Simulation summary

monoclinic V3Rh4Ge (P2_1)
functional: r2SCAN
electrons per atom (filled shells, Ge 4p): 3.0
band centre from the Fermi level (filled shells, Ge 4p): -4.58 eV

hexagonal Sr3AuAl3Ge2 (P-62m)
functional: r2SCAN
electrons per atom (filled shells, Ge 4p): 3.6
band centre from the Fermi level (filled shells, Ge 4p): -1.90 eV

tetragonal LaYIr4Si4 (P4/mmm)
functional: r2SCAN
electrons per atom (filled shells, Ir 5d): 8.1
band centre from the Fermi level (filled shells, Ir 5d): -3.85 eV
electrons per atom (filled shells, Si 3p): 2.8
band centre from the Fermi level (filled shells, Si 3p): -4.55 eV

tetragonal LaSc2Au3 (P4/mmm)
functional: r2SCAN
electrons per atom (filled shells, Au 5d): 9.6
band centre from the Fermi level (filled shells, Au 5d): -5.13 eV

tetragonal YNiRu2C (P4/mmm)
functional: r2SCAN
electrons per atom (filled shells, C 2p): 3.3
band centre from the Fermi level (filled shells, C 2p): -5.48 eV

cubic K2NiBr6 (Fm-3m)
functional: r²SCAN+U+rVV10
electrons per atom (filled shells, K 3p): 6.0
band centre from the Fermi level (filled shells, K 3p): -12.29 eV
electrons per atom (filled shells, Ni 3d): 8.4
band centre from the Fermi level (filled shells, Ni 3d): -3.50 eV
electrons per atom (filled shells, Br 4p): 5.4
band centre from the Fermi level (filled shells, Br 4p): -1.75 eV

monoclinic Rb4GeO4 (P2_1/c)
functional: r2SCAN
electrons per atom (filled shells, O 2p): 5.2
band centre from the valence band top (filled shells, O 2p): -1.11 eV

tetragonal TaNb2Fe5B2 (P4/mbm)
functional: r2SCAN
electrons per atom (filled shells, Ta 5d): 4.0
band centre from the Fermi level (filled shells, Ta 5d): -2.98 eV
electrons per atom (filled shells, Nb 4d): 4.2
band centre from the Fermi level (filled shells, Nb 4d): -2.91 eV
electrons per atom (filled shells, Fe 3d): 6.9
band centre from the Fermi level (filled shells, Fe 3d): -2.23 eV

cubic Nd3Rh4Ge13 (Pm-3n)
functional: r2SCAN
electrons per atom (filled shells, Ge 4p): 2.5
band centre from the Fermi level (filled shells, Ge 4p): -3.37 eV

monoclinic Hf2PdGe2 (C2/m)
functional: r2SCAN
electrons per atom (filled shells, Ge 4p): 3.0
band centre from the Fermi level (filled shells, Ge 4p): -3.93 eV

Mo4Al17 (C2/c)
functional: r2SCAN
electrons per atom (filled shells, Mo 4d): 5.8
band centre from the Fermi level (filled shells, Mo 4d): -2.04 eV
electrons per atom (filled shells, Al 3p): 2.1
band centre from the Fermi level (filled shells, Al 3p): -4.11 eV

orthorhombic MoGa2 (Cmcm)
functional: r2SCAN
electrons per atom (filled shells, Mo 4d): 5.5
band centre from the Fermi level (filled shells, Mo 4d): -2.19 eV
electrons per atom (filled shells, Ga 4s): 1.0
band centre from the Fermi level (filled shells, Ga 4s): -6.89 eV
electrons per atom (filled shells, Ga 4p): 2.0
band centre from the Fermi level (filled shells, Ga 4p): -3.85 eV

trigonal Ba3InHf2O9 (P-3m1)
functional: r2SCAN
electrons per atom (filled shells, Hf 5d): 1.8
band centre from the Fermi level (filled shells, Hf 5d): -2.59 eV
electrons per atom (filled shells, O 2p): 5.1
band centre from the Fermi level (filled shells, O 2p): -1.55 eV

monoclinic HfV2Se6 (C2/m)
functional: r²SCAN+rVV10
electrons per atom (filled shells, Hf 5d): 2.8
electrons per atom (filled shells, V 3d): 3.7
band centre from the Fermi level (filled shells, V 3d): -2.26 eV
electrons per atom (filled shells, Se 4p): 4.4
band centre from the Fermi level (filled shells, Se 4p): -2.88 eV

hexagonal ZrAgSn (P6_3mc)
functional: r2SCAN
electrons per atom (filled shells, Sn 5p): 3.2
band centre from the Fermi level (filled shells, Sn 5p): -3.33 eV

ScRhPtSn (F-43m)
functional: r2SCAN
electrons per atom (filled shells, Sc 3d): 1.8
band centre from the Fermi level (filled shells, Sc 3d): -3.03 eV
electrons per atom (filled shells, Rh 4d): 8.6
band centre from the Fermi level (filled shells, Rh 4d): -2.48 eV
electrons per atom (filled shells, Pt 5d): 9.0
band centre from the Fermi level (filled shells, Pt 5d): -3.96 eV